Formula  Symmetry  Theory  Result
cubic ZnS  -  WC  unit cell volume 153.8 Å³; number of formula units Z 4
NbV2  Fd-3m  SevenNet-l3i5 (machine-learned potential)  unit cell volume 368.9 Å³; number of atoms in the cell 24
hcp Cd  P6$_3$/mmc  GGA-PBE  unit cell volume 45.27 Å³; number of atoms in the cell 2
YInSbAsO8  I-4m2  r2SCAN+D3(BJ)-ATM+SOC  unit cell volume (Z = 2) 317.0 Å³; volume per atom 13.21 Å³
trigonal HfSn$_3$S$_8$  P$\bar{3}$m1  rVV10  unit cell volume 282.1 Å³; number of atoms in the cell 12; volume per atom 23.51 Å³
hexagonal K$_2$O$_2$  P$\bar{6}$2m  r2SCAN+rVV10  unit cell volume (12 atoms) 210.1 Å³
rhombohedral Ag$_2$Zn$_3$Al$_3$  R32  HSEsol  unit cell volume (hexagonal axes) 377.5 Å³; number of atoms in the cell 24
trigonal InGa$_3$S$_4$  P3m1  PET-OMAD-S+D3(BJ) (machine-learned potential)  unit cell volume 169.4 Å³; number of formula units Z 1
hexagonal TiTaN$_2$  P6$_3$/mmc  GGA-PBEsol  unit cell volume 79.04 Å³; number of atoms in the cell 8; volume per atom 9.880 Å³
tetragonal Ti$_3$Pt$_3$Ge$_2$Pb  I$\bar{4}$m2  GGA-PBEsol  unit cell volume (Z = 2) 329.5 Å³
cubic CuAg$_3$Br$_4$  Pm$\bar{3}$m  GGA-PBEsol  unit cell volume (8 atoms) 174.9 Å³; volume per atom 21.86 Å³
monoclinic MgPd$_5$P$_4$  P2/c  r2SCAN+rVV10  unit cell volume (80 atoms) 1296 Å³
BaCoO2Br  Cmcm  r2SCAN+U  unit cell volume (20 atoms) 440.8 Å³
rhombohedral ordered K$_{0.5}$Li$_{2.5}$Sb  R$\bar{3}$m  r²SCAN  unit cell volume (hexagonal axes, 24 atoms) 526.1 Å³
orthorhombic Sn$_5$PbSiO$_8$  Imm2  GGA-PBEsol  unit cell volume 550.0 Å³; number of formula units Z 2
trigonal FeCoNi  P3m1  PET-OMat-S (machine-learned potential)  unit cell volume (3 atoms) 33.27 Å³; volume per atom 11.09 Å³